Calculated properties

According to DFT (PBEsol), Ba6MgZnS8 (R32) has a calculated Eg^dir of 1.927 eV.

According to r2SCAN+rVV10 with HSE06 band edges, Sr₃SiO₅ (110) with a BiGaO₃ (010) overlayer has an Ev(film) - Ev(substrate) of -0.795 eV and an Ec(film) - Ec(substrate) of -3.47 eV.

According to MACE-MPA-0 (machine-learned potential), AlB2-type ZrB2 (P6/mmm) (-0.5% biaxial strain in the (10-10) plane) has a frequency of the lowest Γ-point optical mode (negative values denote imaginary frequencies) of 409.6 1/cm.

According to DFT (r2SCAN), NiPd3Ga4 (R3) has a CIELAB lightness of 81, a CIELAB a* of -1, a CIELAB yellow-blue coordinate b* of 6 and a CIELAB chroma of 6.

At the DFT (r2SCAN) level, Sm₃NiSi₂ (Pnma, #62) (remark: metallic, and in good metals electrons carry most of the heat) shows a Pugh ratio (K/G) of 1.76, a vl of 4.43 km s⁻¹, a shear-wave speed cs of 2.52 km s⁻¹, a Debye velocity of 2.80 km s⁻¹, a θD of 292 K and a theoretical minimum κL of 0.65 W m⁻¹ K⁻¹.

At the r2SCAN+rVV10 shifted to the HSE06 gap level, K₄PtAs₂ (R-3m, #166) shows a direct absorption edge (α = 10 μm⁻¹) of 1.29 eV and a theoretical maximum power conversion efficiency of a 0.5 μm thick solar cell from direct absorption of 23.1 %.

According to PET-OMAD-S (machine-learned potential), YZrN₂ (R-3m, #166) (remark: without LO-TO splitting) has a top zone-centre optical mode of 545 1/cm.

At the hybrid DFT (HSE06) level, RbCO₃ (R-3c, #167) shows a Hill-averaged shear modulus GH of 4.39 GPa, a Young's modulus (Voigt–Reuss–Hill average) of 11.91 GPa, a single-crystal elastic constant C11 of 24.42 GPa, a single-crystal elastic constant C12 of 10.95 GPa, a single-crystal elastic constant C13 of 11.64 GPa and a single-crystal elastic constant C33 of 14.07 GPa.

According to DFT (r2SCAN), Nb6InSb (Pm-3) has a saturation magnetic polarisation Js of 0.047 T and a P(EF) of -4 %.

According to r2SCAN+rVV10, amorphous Hf55Zr29Si16 oxide (remark: a learned potential made the glass) has a density of 7.181 g cm⁻³, a Young's modulus E of 136.025 GPa, a mean cation coordination number of 6.045, a bond length (mean) of 2.064 Å and a formation energy per atom of -3.571 eV atom⁻¹.

According to DFT (r2SCAN), RbLi₆NpO₆ (R-3m, #166) has a hull distance of 0.0 meV atom⁻¹, a cohesive energy of the solid of 4.65 eV atom⁻¹, a density of 4.94 g cm⁻³ and an E_form (SOC) of -2.407 eV atom⁻¹.

According to HSE06 with spin–orbit coupling, Ba₄In₆O₁₃ (Iba2, #45) has a Seebeck coefficient α at 900 K without doping of -322 μV/K.

According to r2SCAN+rVV10, Tl₃AsSe₃ (R3m, #160) (remark: without LO-TO splitting) has a top zone-centre optical mode of 244 1/cm.

At the HSE06 with spin–orbit coupling level, holes in Mg₄TiN₄ (P-1, #2) shows a Seebeck coefficient at 600 K and a carrier concentration of 1e+18 cm⁻³ of 785 μV/K, a Seebeck coefficient at 600 K and a carrier concentration of 1e+19 cm⁻³ of 586 μV/K, a Seebeck coefficient at 600 K and a carrier concentration of 1e+20 cm⁻³ of 388 μV/K and a Seebeck coefficient at 600 K and a carrier concentration of 1e+21 cm⁻³ of 192 μV/K.

According to DFT (r2SCAN), Sc₄Bi₂PSe (P2/m, #10) has a main component Vzz of the EFG tensor at P of -0.56 ×10²¹ V/m², an asymmetry parameter η of the P EFG tensor of 0.01, a main component Vzz of the EFG tensor at Se of -3.15 ×10²¹ V/m² and an asymmetry parameter η of the Se EFG tensor of 0.08.

As measured, unstrained SnS2 (P-3m1) has a band gap of 2.2 eV (298 K, direct). According to mTASK, 2H-SnS₂ (P-3m1, #164) (sheared by +4.5% between the [11-20] and [1-100] axes) has a calculated energy band gap of 2.20 eV.

At the r2SCAN+rVV10 level, Fm-3m AgBr(100) on C2221 BaNb2O6(021), fit 2 shows a work of separation W_sep of 0.515 J m-2, a minimum atom–atom distance between film and substrate of 2.29 Å and an interface dipole potential step ΔV of 0.278 eV.

At the DFT (r2SCAN) level, La₂MgIr₅B₂ (P4/mbm, #127) shows a La 5d partial density of states at the Fermi level per eV per La atom of 0.20, a La 4f partial density of states at the Fermi level per eV per La atom of 0.035, an Ir 5d partial density of states at the Fermi level per eV per Ir atom of 0.31 and a B 2p partial density of states at the Fermi level per eV per B atom of 0.17.

At the hybrid DFT (HSE06) level, Al₂TeO₆ (P4₂/mnm, #136) shows a calculated energy band gap of 4.23 eV.

At the DFT (r2SCAN) level, SrPd₃CuB (P6/mmm, #191) shows a Drude plasma frequency of 3.93 eV, a r.m.s. Fermi speed of 6.54 ×10⁵ m/s, a λ × ρ0 of 22.1 ×10⁻¹⁶ Ω m², a ħω_p,min of 2.54 eV, a maximum plasma energy ħω_p of 5.78 eV and a resistivity scaling figure of merit ρλ for the best axis of 10.9 ×10⁻¹⁶ Ω m².

At the DFT (r2SCAN) level, Ni₅SiB (P4/mmm, #123) shows a cell volume per atom of 9.9 A^3/atom.

According to DFT (r2SCAN), Nb₃O₇F (Cmmm, #65) has a main component Vzz of the EFG tensor at F of 13.7 ×10²¹ V/m² and an asymmetry parameter η of the F EFG tensor of 0.08.

In experiments on CsI (Pm-3m), the electronic permittivity is 3 (CsCl type, infrared reflectivity oscillator fit). At the HSE06+D3 level, CsCl-type CsI shows an electronic contribution to the dielectric constant of 3.27.

According to r2SCAN+rVV10, VSb2Se4 (C2/m) has a valence band edge splitting ΔEv between spin channels of 0.83 eV and a fully spin-polarised energy range at the bottom of the conduction band of 0.07 eV.